Within DFT-r2SCAN, intermetallic TiCuZn₆ (P4/mmm, no. 123) is found to have a distance to the convex hull of 33 meV per atom, an atomization energy per atom of 2.31 eV/atom, a density of states at the Fermi level of 0.31 per eV per atom, a band-structure Sommerfeld coefficient γ_band of 5.92 mJ/(mol K²) and a mass per unit volume of 7.53 g/cm³.

Within DFT-r2SCAN, intermetallic La₃Cu₉Zn₂ (Immm, no. 71) is found to have a distance to the convex hull of 33 meV per atom, an atomization energy per atom of 3.73 eV/atom, a density of states at the Fermi level of 0.45 per eV per atom, a band-structure Sommerfeld coefficient γ_band of 15.0 mJ/(mol K²) and a mass per unit volume of 7.72 g/cm³.

intermetallic BaCuSn₃ (I4mm, no. 107) was studied in DFT-r2SCAN, where its distance to the convex hull equals 0.0 meV per atom, its atomization energy per atom equals 3.56 eV/atom, its density of states at the Fermi level equals 0.25 per eV per atom, its band-structure Sommerfeld coefficient γ_band equals 2.95 mJ/(mol K²), its mass per unit volume equals 6.87 g/cm³ and its formation energy with SOC equals -0.422 eV/atom.

intermetallic MgZrIr₄Zn₂ (P4/mmm, no. 123) was studied in DFT-r2SCAN, where its distance to the convex hull equals 65 meV per atom, its atomization energy per atom equals 5.37 eV/atom, its density of states at the Fermi level equals 0.32 per eV per atom, its band-structure Sommerfeld coefficient γ_band equals 6.00 mJ/(mol K²), its mass per unit volume equals 14.2 g/cm³ and its formation energy with SOC equals -0.494 eV/atom.

Hf₄GaC₂Se (P6̄m2, no. 187) was studied in DFT-r2SCAN, where its distance to the convex hull equals 21 meV per atom, its atomization energy per atom equals 6.82 eV/atom, its density of states at the Fermi level equals 0.18 per eV per atom, its band-structure Sommerfeld coefficient γ_band equals 3.36 mJ/(mol K²), its mass per unit volume equals 11.47 g/cm³ and its formation energy with SOC equals -1.065 eV/atom.

Within DFT-r2SCAN, CaZnSi2 (Cmcm) is found to have a distance to the convex hull of 89 meV per atom, an atomization energy per atom of 3.53 eV/atom, a density of states at the Fermi level of 0.26 per eV per atom, a band-structure Sommerfeld coefficient γ_band of 2.48 mJ/(mol K²) and a mass per unit volume of 3.53 g/cm³.

Within DFT-r2SCAN, Sc₂Co₅P₃ (scandium cobalt phosphide) (Cmc2₁, no. 36) is found to have a distance to the convex hull of 112 meV per atom, an atomization energy per atom of 4.94 eV/atom, a density of states at the Fermi level of 0.44 per eV per atom, a band-structure Sommerfeld coefficient γ_band of 10.3 mJ/(mol K²) and a mass per unit volume of 6.45 g/cm³.

Cu₈SnS₈ (copper tin sulfide) (P4̄m2, no. 115) was studied in DFT-r2SCAN, where its distance to the convex hull equals 4 meV per atom, its atomization energy per atom equals 3.76 eV/atom, its density of states at the Fermi level equals 0.66 per eV per atom, its band-structure Sommerfeld coefficient γ_band equals 26.4 mJ/(mol K²), its mass per unit volume equals 4.88 g/cm³ and its formation energy with SOC equals -0.348 eV/atom.

Within DFT-r2SCAN, KMnIrP₂ (potassium manganese iridium phosphide) (I4̄m2, no. 119) is found to have a distance to the convex hull of 50 meV per atom, an atomization energy per atom of 4.26 eV/atom, a density of states at the Fermi level of 0.27 per eV per atom, a band-structure Sommerfeld coefficient γ_band of 3.15 mJ/(mol K²), a mass per unit volume of 5.83 g/cm³ and a formation energy with SOC of -0.664 eV/atom.

Sc₆C₂OS₃ (C2/m, no. 12) was studied in DFT-r2SCAN, where its distance to the convex hull equals 27 meV per atom, its atomization energy per atom equals 6.20 eV/atom, its density of states at the Fermi level equals 0.30 per eV per atom, its band-structure Sommerfeld coefficient γ_band equals 8.6 mJ/(mol K²) and its mass per unit volume equals 3.79 g/cm³.

Within r²SCAN+rVV10, UCI (C2/m) is found to have a distance to the convex hull of 0.0 meV per atom, an atomization energy per atom of 5.80 eV/atom, a density of states at the Fermi level of 0.29 per eV per atom, a band-structure Sommerfeld coefficient γ_band of 2.04 mJ/(mol K²), a mass per unit volume of 8.58 g/cm³ and a formation energy with SOC of -0.741 eV/atom.

Cu₃Cr₃Te₈ (copper chromium telluride) (R3̄m, no. 166) was studied in DFT-r2SCAN, where its distance to the convex hull equals 34 meV per atom, its atomization energy per atom equals 3.16 eV/atom, its density of states at the Fermi level equals 0.43 per eV per atom, its band-structure Sommerfeld coefficient γ_band equals 14.1 mJ/(mol K²), its mass per unit volume equals 6.52 g/cm³ and its formation energy with SOC equals -0.285 eV/atom.

Zr₅CSb₃ (P6₃/mcm, no. 193) was studied in DFT-r2SCAN, where its distance to the convex hull equals 0.0 meV per atom, its atomization energy per atom equals 5.74 eV/atom, its density of states at the Fermi level equals 0.69 per eV per atom, its band-structure Sommerfeld coefficient γ_band equals 14.76 mJ/(mol K²), its mass per unit volume equals 7.70 g/cm³ and its formation energy with SOC equals -0.882 eV/atom.

intermetallic YbBi₂ (Cmcm, no. 63) was studied in r²SCAN+rVV10, where its distance to the convex hull equals 0.0 meV per atom, its atomization energy per atom equals 3.10 eV/atom, its density of states at the Fermi level equals 0.53 per eV per atom, its band-structure Sommerfeld coefficient γ_band equals 3.78 mJ/(mol K²), its mass per unit volume equals 11.19 g/cm³ and its formation energy with SOC equals -0.630 eV/atom.

Within DFT-r2SCAN, Y4Al2O (I4/mmm) is found to have a distance to the convex hull of 81 meV per atom, an atomization energy per atom of 4.91 eV/atom, a density of states at the Fermi level of 0.33 per eV per atom, a band-structure Sommerfeld coefficient γ_band of 5.46 mJ/(mol K²) and a mass per unit volume of 4.19 g/cm³.

NbW7 (P4/mmm) was studied in DFT-r2SCAN, where its distance to the convex hull equals 2 meV per atom, its atomization energy per atom equals 7.81 eV/atom, its density of states at the Fermi level equals 0.32 per eV per atom, its band-structure Sommerfeld coefficient γ_band equals 6.00 mJ/(mol K²), its mass per unit volume equals 17.77 g/cm³ and its formation energy with SOC equals -0.030 eV/atom.

intermetallic Y₆Ni₂In (Immm, no. 71) was studied in DFT-r2SCAN, where its distance to the convex hull equals 7 meV per atom, its atomization energy per atom equals 4.40 eV/atom, its density of states at the Fermi level equals 0.83 per eV per atom, its band-structure Sommerfeld coefficient γ_band equals 17.55 mJ/(mol K²) and its mass per unit volume equals 5.49 g/cm³.

intermetallic La₂Pd₄In₅ (Fmmm, no. 69) was studied in DFT-r2SCAN, where its distance to the convex hull equals 86 meV per atom, its atomization energy per atom equals 3.97 eV/atom, its density of states at the Fermi level equals 0.38 per eV per atom, its band-structure Sommerfeld coefficient γ_band equals 9.8 mJ/(mol K²) and its mass per unit volume equals 8.45 g/cm³.

Within r²SCAN+rVV10, La₄BiPTe₂ (P2/m, no. 10) is found to have a distance to the convex hull of 32 meV per atom, an atomization energy per atom of 5.23 eV/atom, a density of states at the Fermi level of 0.47 per eV per atom, a band-structure Sommerfeld coefficient γ_band of 8.88 mJ/(mol K²), a mass per unit volume of 6.63 g/cm³ and a formation energy with SOC of -1.718 eV/atom.

Within DFT-r2SCAN, Eu2O2(SO4) (C2/c) is found to have a distance to the convex hull of 0.0 meV per atom, an atomization energy per atom of 5.27 eV/atom, a density of states at the Fermi level of 0.11 per eV per atom, a band-structure Sommerfeld coefficient γ_band of 2.25 mJ/(mol K²) and a mass per unit volume of 6.41 g/cm³.

Within r²SCAN+rVV10, RbMnUSe3 (Cmcm) is found to have a distance to the convex hull of 10 meV per atom, an atomization energy per atom of 4.47 eV/atom, a density of states at the Fermi level of 0.20 per eV per atom, a band-structure Sommerfeld coefficient γ_band of 2.88 mJ/(mol K²), a mass per unit volume of 5.87 g/cm³ and a formation energy with SOC of -1.395 eV/atom.

YIn2Sn (I-4m2) was studied in DFT-r2SCAN, where its distance to the convex hull equals 38 meV per atom, its atomization energy per atom equals 3.52 eV/atom, its density of states at the Fermi level equals 0.43 per eV per atom, its band-structure Sommerfeld coefficient γ_band equals 4.08 mJ/(mol K²), its mass per unit volume equals 7.25 g/cm³ and its formation energy with SOC equals -0.475 eV/atom.

Within DFT-r2SCAN, Ca₂Mn₁₂As₇ (calcium manganese arsenide) (P6̄, no. 174) is found to have a distance to the convex hull of 72 meV per atom, an atomization energy per atom of 3.52 eV/atom, a density of states at the Fermi level of 0.42 per eV per atom, a band-structure Sommerfeld coefficient γ_band of 20.8 mJ/(mol K²) and a mass per unit volume of 5.97 g/cm³.

Within DFT-r2SCAN, MgFe₃Ru₃P₄ (magnesium iron ruthenium phosphide) (P6̄m2, no. 187) is found to have a distance to the convex hull of 87 meV per atom, an atomization energy per atom of 4.83 eV/atom, a density of states at the Fermi level of 0.53 per eV per atom, a band-structure Sommerfeld coefficient γ_band of 13.8 mJ/(mol K²) and a mass per unit volume of 7.27 g/cm³.

Within DFT-r2SCAN, Ti3Nb2Mn (P21/m) is found to have a distance to the convex hull of 28 meV per atom, an atomization energy per atom of 5.04 eV/atom, a density of states at the Fermi level of 1.08 per eV per atom, a band-structure Sommerfeld coefficient γ_band of 15.30 mJ/(mol K²) and a mass per unit volume of 6.31 g/cm³.

Rb7Au4Br (Cm) was studied in DFT-r2SCAN, where its distance to the convex hull equals 65 meV per atom, its atomization energy per atom equals 2.18 eV/atom, its density of states at the Fermi level equals 0.57 per eV per atom, its band-structure Sommerfeld coefficient γ_band equals 16.1 mJ/(mol K²), its mass per unit volume equals 4.49 g/cm³ and its formation energy with SOC equals -0.456 eV/atom.

Sc₄Hf₃NbN₈ (scandium hafnium niobium nitride) (R3̄m, no. 166) was studied in DFT-r2SCAN, where its distance to the convex hull equals 38 meV per atom, its atomization energy per atom equals 7.01 eV/atom, its density of states at the Fermi level equals 0.26 per eV per atom, its band-structure Sommerfeld coefficient γ_band equals 9.6 mJ/(mol K²), its mass per unit volume equals 8.43 g/cm³ and its formation energy with SOC equals -2.012 eV/atom.

Tl₂Mn₃Te₆ (thallium manganese telluride) (C2/m, no. 12) was studied in r²SCAN+rVV10, where its distance to the convex hull equals 26 meV per atom, its atomization energy per atom equals 3.14 eV/atom, its density of states at the Fermi level equals 0.39 per eV per atom, its band-structure Sommerfeld coefficient γ_band equals 10.2 mJ/(mol K²), its mass per unit volume equals 6.88 g/cm³ and its formation energy with SOC equals -0.388 eV/atom.

YIrCu4 (F-43m) was studied in DFT-r2SCAN, where its distance to the convex hull equals 95 meV per atom, its atomization energy per atom equals 4.69 eV/atom, its density of states at the Fermi level equals 0.68 per eV per atom, its band-structure Sommerfeld coefficient γ_band equals 9.60 mJ/(mol K²), its mass per unit volume equals 10.53 g/cm³ and its formation energy with SOC equals -0.215 eV/atom.

Sc₃PdO (scandium palladium oxide) (I4/mcm, no. 140) was studied in DFT-r2SCAN, where its distance to the convex hull equals 0.0 meV per atom, its atomization energy per atom equals 5.52 eV/atom, its density of states at the Fermi level equals 0.84 per eV per atom, its band-structure Sommerfeld coefficient γ_band equals 9.85 mJ/(mol K²) and its mass per unit volume equals 5.22 g/cm³.

Within DFT-r2SCAN, Ag₄InP₁₀ (silver indium phosphide) (R3m, no. 160) is found to have a distance to the convex hull of 21 meV per atom, an atomization energy per atom of 3.26 eV/atom, a density of states at the Fermi level of 0.35 per eV per atom, a band-structure Sommerfeld coefficient γ_band of 12.3 mJ/(mol K²) and a mass per unit volume of 4.69 g/cm³.

Within DFT-r2SCAN, intermetallic Ba₄Zn₃In (I4/mmm, no. 139) is found to have a distance to the convex hull of 51 meV per atom, an atomization energy per atom of 2.12 eV/atom, a density of states at the Fermi level of 0.72 per eV per atom, a band-structure Sommerfeld coefficient γ_band of 13.60 mJ/(mol K²) and a mass per unit volume of 5.05 g/cm³.